Simulation summary

Sc6Rh2Zn (space group Immm) | r²SCAN | 450 nm reflectance: 50 % | 550 nm reflectance: 54 % | 633 nm reflectance: 57 % | 650 nm reflectance: 57 %
CsPaV2O7 (space group P4/mmm, no. 123) | r²SCAN | 3d-projected electron count per V site in the occupied bands: 3.0 | V 3d-band center vs. VBM (occupied states): -3.93 eV | 2p-projected electron count per O site in the occupied bands: 4.8 | O 2p-band center vs. VBM (occupied states): -4.40 eV
CoPd5Ge2Si (space group Amm2, no. 38), double counting: fixed, bands: r2scan, kelvin: 600 | r²SCAN+DMFT at 600 K with a fixed double counting | magnetic-ion contribution to the states at the poorer edge of the DMFT gap (0 if there is no gap or a wide band sets it): 0.00 %
C6H6CeNO8S (space group P-1, no. 2) | r²SCAN+rVV10 | cohesive energy: 5.16 eV per atom | calculated density: 2.72 g/cm3
Ca8Pt7GeF48 (space group R-3, no. 148) | r²SCAN0 | net magnetic moment μ: 0.00 μ_B/atom
Rb3NbPoSe3 (space group R3m, no. 160) | r²SCAN+SOC | VB spin splitting: 0.00 meV | conduction-band spin splitting: 1 meV | k-linear conduction-band spin-splitting coefficient: 0.06 eV Å
Ge2Si2O7 (space group C2/c, no. 15) | r²SCAN | ΔE_f: -2.32 eV per atom
Mg3FeCr8O16 (space group P1) | r²SCAN+U | linear pressure coefficient of E_g: 1.1 meV/GPa | theoretical dE_g/d ln V: -0.21 eV | d(log moment)/d(log volume): 0.20 | bulk modulus: 188 GPa